Simulation summary

Crystal, Space group, Theory, Result
monoclinic ScBrCl₄, C2/c, r2SCAN+rVV10, unit-cell volume (Z = 4) 685.4 Å³
elemental silver, -, GGA-PBEsol, unit cell volume 66.48 Å³; number of atoms in the cell 4; volume per atom 16.62 Å³
tetragonal V₄Au, I4/m, HSE, cell volume 137.9 Å³; number of atoms in the cell 10
ScAl2N3, Cm, GGA-PBE, unit cell volume 285.5 Å³; number of atoms in the cell 24
monoclinic NaInTe₂, C2, GGA-PBEsol, conventional cell volume 257.4 Å³; number of formula units Z 2
orthorhombic ZrNb₂TiSi₄, Pmm2, GGA-PBEsol, unit cell volume 125.1 Å³; number of formula units Z 1; volume per atom 15.64 Å³
orthorhombic dicobalt nitride, Pbcn, MACE-MPA-0 (machine-learned potential), unit cell volume 107.4 Å³; number of formula units Z 4
rhombohedral TlCa₂BiO₆, R3, r²SCAN, "unit cell volume (hexagonal axes, 30 atoms) 427.8 Å³; volume per atom 14.26 Å³"